DFT results

TM predicts that RbRhTe₂ [R-3m, no. 166] has a unit cell volume (hexagonal axes, Z = 3) of 345.5 Å³.
SevenNet-0 (machine-learned potential) gives SrSnF₆ [R-3m, no. 166] a conventional cell volume (hexagonal axes, 24 atoms) of 346.1 Å³ and a volume per atom of 14.42 Å³.
DFT (LDA) predicts that YSc₃Cu₄ [Im-3m, no. 229] has a cell volume of 264.8 Å³ and a number of formula units Z of 2.
SevenNet-l3i5 (machine-learned potential) gives Ga₅BAs₆ [P3m1, no. 156] a volume of the unit cell (Z = 1) of 264.7 Å³.
hybrid DFT (HSE06) predicts that WC-type MoN has a unit-cell volume of 19.73 Å³, a number of atoms in the cell of 2 and a volume per atom of 9.864 Å³.
RPBE gives phenakite-type Li₂BeF₄ a volume of the conventional unit cell (hexagonal axes) of 1502 Å³, a number of atoms in the cell of 126 and a volume per atom of 11.92 Å³.
DFT (r2SCAN) gives Au₃SbS₃ [R3c, no. 161] a unit cell volume (hexagonal axes, 42 atoms) of 962.6 Å³.
DFT (r2SCAN) gives K₂Lu₂Bi₂F [I4/mmm, no. 139] a unit cell volume of 426.6 Å³ and a number of atoms in the cell of 14.
r2SCAN+U gives kambaldaite (NaNi₄(CO₃)₃(OH)₃·3H₂O) a conventional cell volume (64 atoms) of 563.2 Å³.
hybrid DFT (HSE06) gives Ba₄HfTi₃O₁₂ [I4mm, no. 107] a volume of the unit cell of 528.0 Å³ and a number of formula units Z of 2.
PET-OMat-S (machine-learned potential) gives ordered FeSn₀.₅Si₀.₅ [P-6m2, no. 187] a unit cell volume (12 atoms) of 181.7 Å³.
r2SCANh predicts that K₂PbO₃ [Cmc2₁, no. 36] has a volume of the conventional unit cell of 441.4 Å³ and a number of atoms in the cell of 24.
DFT (r2SCAN) predicts that BaMgAsH [Pmn2₁, no. 31] has a volume of the conventional unit cell (8 atoms) of 178.6 Å³.
GFN1-xTB (tight binding) gives ordered WS₀.₇₅Se₁.₂₅ [P3m1, no. 156] (remark: doubtful: it relaxed to a cell whose proportions differ from the given one's by over 8%) a conventional cell volume (12 atoms) of 216.9 Å³.
DFT (r2SCAN) predicts that Nb₃Se₄ [P6₃/m, no. 176] has a unit-cell volume (Z = 2) of 308.4 Å³.
r2SCAN+SOC predicts that Ti2VSn [Ama2] has a unit cell volume (16 atoms) of 270.4 Å³ and a volume per atom of 16.90 Å³.
DFT (LDA) predicts that Ca₂ScRuO₆ [Fm-3m, no. 225] (remark: not the ground state; doubtful) has a cell volume of 469.7 Å³ and a number of formula units Z of 4.
DFT (r2SCAN) gives YO [R-3m, no. 166] a unit cell volume (hexagonal axes, Z = 6) of 216.8 Å³.
rev-vdW-DF2 predicts that Nb3TeI7 [P3m1] has a unit cell volume of 348.8 Å³, a number of formula units Z of 1 and a volume per atom of 31.71 Å³.
DFT-PBEsol gives Zn₅CdSnO₈ [Immm, no. 71] a volume of the conventional unit cell (Z = 2) of 336.4 Å³.
r2SCAN+D3(BJ) gives LiH2I [P21/m] a volume of the unit cell (8 atoms) of 154.3 Å³.
r2SCAN+SOC gives Zr₄Ti₄SiGe₃ [I4mm, no. 107] a unit cell volume of 432.1 Å³ and a number of formula units Z of 2.
DFT-PBEsol predicts that SrInSnH [P3m1, no. 156] has a unit cell volume of 94.15 Å³ and a number of formula units Z of 1.
r2SCAN+rVV10 predicts that CsGaBr₃ [Fm-3m, no. 225] has a volume of the conventional unit cell of 1297 Å³ and a number of formula units Z of 8.